Simulation summary

PdAuAgSn₂ (No. 156) by PET-OMat-S (machine-learned potential) => volume of the unit cell (Z = 1) 106.2 Å³
Cd₅Se₄Te (No. 160) by Hartree-Fock => cell volume (hexagonal axes) 978.6 Å³, number of formula units Z 3, volume per atom 32.62 Å³
PbMnO(BO₃) (No. 62) by r²SCAN+U => volume of the conventional unit cell 349.7 Å³, number of atoms in the cell 28, volume per atom 12.49 Å³
Co₂NiSi₆ (No. 164) by PBEsol => conventional cell volume (Z = 1) 113.4 Å³, volume per atom 12.60 Å³
AcLaTl₂Se₂S₂ (No. 10) by r2SCAN => unit cell volume 256.4 Å³, number of formula units Z 1
ThMnNi₄ (No. 189) by r2SCAN => cell volume 262.6 Å³, number of formula units Z 3, volume per atom 14.59 Å³
BaY₂S₄ (No. 62) by HSE06 => unit-cell volume 718.5 Å³, number of atoms in the cell 28
HoNi₂RuB₂ (No. 65) by PBEsol => cell volume (Z = 2) 136.2 Å³
Ta₄SeS₁₁ (No. 6) by rev-vdW-DF2 => unit cell volume 302.0 Å³, number of formula units Z 1
NaPt2Be2 (I4/mmm) by LDA => cell volume 145.3 Å³, number of formula units Z 2
Li₂NaBi (No. 225) by SCAN => conventional cell volume 335.1 Å³, number of atoms in the cell 16, volume per atom 20.94 Å³
BP (No. 187) by PBE => unit cell volume (2 atoms) 20.91 Å³, volume per atom 10.46 Å³
Bi₂TeS₂ (No. 71) by r²SCAN+D4 => unit-cell volume (Z = 2) 321.9 Å³
CuSn₂Sb₃ (No. 9) by r2SCAN => conventional cell volume 761.8 Å³, number of formula units Z 4
Ta₂SiC (No. 71) by PBEsol => cell volume (8 atoms) 114.5 Å³, volume per atom 14.31 Å³
HfTiS4 (I-4m2) by PBE => unit-cell volume 266.6 Å³, number of formula units Z 2